Calculated properties

At the r²SCAN+rVV10 level, hexagonal Nb<sub>2</sub>TaMgS<sub>6</sub> in No. 182 (nonmagnetic calculation) shows a volume of 18.6 Å³/atom.
According to HSE06 + SOC, electron carriers in monoclinic InAsTe<sub>3</sub> in No. 11 has a highest power factor over relaxation time (300 K) of 6.2 ×10¹⁰ W/(m K² s), a highest power factor over relaxation time (600 K) of 24 ×10¹⁰ W/(m K² s) and a highest power factor over relaxation time (900 K) of 48 ×10¹⁰ W/(m K² s).
According to DFT-r2SCAN, hexagonal Ga<sub>9</sub>Au<sub>5</sub>Cs in No. 194 has a states at the Fermi level of 0.34 per eV per atom.
According to DFT-r2SCAN, orthorhombic Sn<sub>2</sub>GaV<sub>2</sub> in No. 64 has a unscreened plasma energy of free electrons of 1.22 eV, a least unscreened plasma energy over polarisations of 0.79 eV, a lowest plasmon of 16.20 eV, a sunlight absorbed by an opaque piece of 46 %, a daylight through a 10 nm film of 18 % and a width of hyperbolic range of 0.00 eV.
At the r²SCAN+rVV10 level, monoclinic C<sub>8</sub>H<sub>18</sub>N<sub>2</sub>O<sub>4</sub> in No. 12 shows a formation energy of -0.46 eV/atom.
According to DFT-r2SCAN, rhombohedral Mo<sub>3</sub>Se<sub>4</sub> in No. 148 has a permittivity at 633 nm (ε1) of 15 and a permittivity at 633 nm (ε2) of 13.
According to SCAN+rVV10, PtSeS in P2/m (remark: doubtful: it includes the strain energy of another functional's geometry) has a formation energy of -0.54 eV/atom.
According to r²SCAN with HSE06 band edges, a vacant Si site in tetragonal Ag<sub>4</sub>SiO<sub>4</sub> in No. 86 (remark: further charges may be stable) has a transition level above valence band (+1/-2) of 0.70 eV, a transition level below conduction band (+1/-2) of 1.15 eV, a transition level above valence band (-2/-3) of 1.70 eV and a transition level below conduction band (-2/-3) of 0.15 eV.
At the r²SCAN+U level, lithium barium cerium bromide (LiBaCeBr6) in P-31c shows a magnetic moment of 0.11 μB/atom.
According to DFT-r2SCAN, rhombohedral Sc<sub>4</sub>MnMgS<sub>8</sub> in No. 160 has a field gradient Vzz (Mg) of 0.31 ×10²¹ V/m², a field gradient's asymmetry (Mg) of 0.00, a quadrupole coupling size (Mg) of 1.48 MHz, a highest NQR line (Mg) of 0.445 MHz, a field gradient Vzz (Mn) of -0.067 ×10²¹ V/m² and a field gradient's asymmetry (Mn) of 0.00.
According to r²SCAN with HSE06 band edges, a native Mg interstitial in orthorhombic ordered MgSe<sub>0.8</sub>S<sub>0.2</sub> in No. 71 (defect formation energy minimized over growth conditions) (remark: further charges may be stable) has a formation energy with Fermi level in mid gap of 1.41 eV.
According to r²SCAN+rVV10, rhombohedral Cr<sub>3</sub>MnSe<sub>8</sub> in No. 166 has a nearest neighbours (Mn–Se) of 2.47 Å and a nearest neighbours (Cr–Se) of 2.49 Å.
According to DFT-r2SCAN, tetragonal AlNi<sub>2</sub>Mg in No. 123 has an elastic constant (C11) of 161 GPa, an elastic constant (C12) of 108 GPa, an elastic constant (C13) of 112 GPa, an elastic constant (C33) of 139 GPa, an elastic constant (C44) of 103 GPa and an elastic constant (C66) of 96.0 GPa.
At the DFT-HSE06 level, monoclinic Y<sub>2</sub>ErDyN<sub>4</sub> in No. 10 (remark: 4f levels left out) shows a calculated least direct gap of 1.00 eV.
According to r²SCAN+D3(BJ), trigonal GaBiSO<sub>6</sub> in No. 149 has a static dielectric constant of 34.7.
According to DFT-r2SCAN, tetragonal PbPd<sub>2</sub>Tb<sub>2</sub> in No. 127 has a states at the Fermi level of 0.52 per eV per atom.
At the r²SCAN+rVV10 level, monoclinic ordered Na<sub>0.5</sub>Li<sub>0.5</sub>BaBr<sub>3</sub> in No. 14 shows an electron mass (at 5° from the normal to the ab plane) of 0.36 m_e and an electron mass (across that direction) of 0.35 m_e.
At the AM05 level, tetragonal Hf<sub>2</sub>Si in No. 140 (-1% [110] uniaxial strain) shows a calculated band gap of 0.00 eV.
According to DFT-r2SCAN, monoclinic Ni<sub>3</sub>YP<sub>2</sub> in No. 12 has a mean Bader charge (Y) of 1.75 e, a mean Bader charge (Ni) of -0.02 e and a mean Bader charge (P) of -0.85 e.
At the DFT-r2SCAN level, CaAu4Ga2Al in R-3m shows a formation energy of -0.43 eV/atom.
According to DFT-r2SCAN, Mg2CuAl in P4mm has an interband ε2 (0.5 eV) of 61, an interband ε2 (0.75 eV) of 56, an interband ε2 (1 eV) of 54, an interband ε2 (1.25 eV) of 48, an interband ε2 (1.5 eV) of 31 and an interband ε2 (2 eV) of 19.
At the DFT-PBEsol level, trigonal Mg<sub>2</sub>CaSe<sub>3</sub> in No. 164 shows an electron effective mass of 0.39 m_e.
At the vdW-DF-cx level, orthorhombic CuSbSe in No. 31 shows a density of 6.98 g/cm³, an energy above competing phases of 46 meV/atom and a states at Fermi level of 0.35 per eV per atom.
At the DFT-r2SCAN level, LaSc7 in Fm-3m shows a bulk modulus of 47 GPa.
According to r²SCAN+rVV10 with HSE06 band edges, Zr(0001) (P6<sub>3</sub>/mmc) deposited on AgYTe<sub>2</sub>(100) (P-42<sub>1</sub>m) (remark: this method failed a lab check: a barrier's change between two metals on one substrate) has an electron barrier of 0.92 eV and a hole barrier of 0.51 eV.
According to r²SCAN+U+rVV10, monoclinic VAl<sub>2</sub>Cl<sub>8</sub> in No. 15 has a rms displacement along one axis at 0 K (Al) of 0.058 Å, a rms displacement along one axis at 0 K (V) of 0.051 Å and a rms displacement along one axis at 0 K (Cl) of 0.065 Å.
According to DFT-HSE06, an As substitutional on S in sphalerite (ZnS) has an emission width at 300 K (electron capture at charge 0) of 0.40 eV.
According to DFT-PBEsol, Zr7TiNi4 in Imma has a volume of 17.5 Å³/atom.
At the r²SCAN + SOC level, holes in hexagonal WSi2 in P6222 (remark: The undoped crystal's own electrons and holes change the coefficient by 10 μV/K or more up to 10¹⁹ per cm³ at 300 K, up to 10²⁰ at 600 K and up to 10²⁰ at 900 K, and the second set's often at heavier doping and lower temperature too. Those values, of which some even have their sign reversed, hang on the gap, and on giving electrons and holes the same relaxation time. HSE06 gives these bands a gap of 0.41 eV) shows a Seebeck coefficient at 600 K (doping 1e+18 per cm³) of -6 μV/K, a Seebeck coefficient at 600 K (doping 1e+19 per cm³) of 38 μV/K, a Seebeck coefficient at 600 K (doping 1e+20 per cm³) of 176 μV/K and a Seebeck coefficient at 600 K (doping 1e+21 per cm³) of 87 μV/K.
At the DFT-r2SCAN level, Th4PdPt3 in Pmm2 shows a mean Bader basin volume (Th) of 22.5 Å³, a mean Bader basin volume (Pd) of 25.0 Å³ and a mean Bader basin volume (Pt) of 27.4 Å³.
At the DFT-HSE06 level, the Au–F complex (Au<sub>Si</sub>–F<sub>i</sub>) in Si (remark: shallow levels aren't counted) shows a highest stable charge of 2 e and a lowest stable charge of -1 e.
At the r²SCAN+rVV10 level, Li2HgTl in P4/mmm shows a spin polarisation of the current, negative for the minority spin of 0.00 %, a root-mean-square Fermi velocity of 12.79 10⁵ m/s, a lowest plasma frequency of any direction of 8.15 eV, a resistivity times mean free path of 9.4 10⁻¹⁶ Ω m², a resistivity times mean free path, along the best axis of 9.2 10⁻¹⁶ Ω m² and a resistivity times mean free path, along the worst axis of 9.7 10⁻¹⁶ Ω m².